First-principles data

When N₂ScZr in #166 is calculated with r2SCAN with the coupling to phonons, the Sommerfeld coefficient γ (r2SCAN, SOC-corrected where applicable) is 3.53 mJ/(mol K²).

We ran r²SCAN on CaFeSi in #129 and found that its log-log slope of magnetic moment versus volume is 0.66 and its hydrostatic bulk modulus is 62.1 GPa.

When a zirconium-for-scandium substitution in Sb₃ScTe₆ in #166 (in the growth that favours it most) is calculated with r2SCAN+rVV10 with HSE06 band edges (remark: further charges may be stable), the formation energy in the +1 charge state with the Fermi level at the valence band maximum is 0.04 eV and the formation energy in the 0 charge state with the Fermi level at the valence band maximum is 0.95 eV.

When the AlAsSb (50% Sb)/GaSb heterojunction, coherently strained to (110)-oriented AlAs₀.₅Sb₀.₅ is calculated with HSE06 + SOC, the conduction band offset E_c(GaSb) − E_c(AlAs₀.₅Sb₀.₅) is -0.146 eV, the valence band offset E_v(AlAs₀.₅Sb₀.₅) − E_v(GaSb) is -0.973 eV, the calculated band gap E_g of AlAs₀.₅Sb₀.₅ is 1.58 eV and the calculated band gap E_g of GaSb is 0.456 eV.

When LaOSb in #139 is calculated with r²SCAN, the DOS at the Fermi level (SOC included) is 0.20 per eV per atom.

When PRhZr in #62 is calculated with r²SCAN, the average Bader charge of Zr is 1.67 e, the average Bader charge of Rh is -0.61 e and the average Bader charge of P is -1.06 e.

We ran r²SCAN on Fe₁₃Pr₆Zn in #140 and found that its 5d orbital population per Pr atom (occupied states) is 2.5, its normalized first moment of the occupied Pr 5d projected density of states about E_F is -1.37 eV, its 3d orbital population per Fe atom (occupied states) is 6.7, its normalized first moment of the occupied Fe 3d projected density of states about E_F is -2.55 eV, its 3d orbital population per Zn atom (occupied states) is 9.9 and its normalized first moment of the occupied Zn 3d projected density of states about E_F is -6.99 eV.

When P₅Sb in #8 (at 300 K) is calculated with r2SCAN+rVV10, the phonon thermal conductivity along the a axis is 2.9 W/(m K), the lattice thermal conductivity along the b axis is 17 W/(m K) and the c-axis lattice thermal conductivity is 1.1 W/(m K).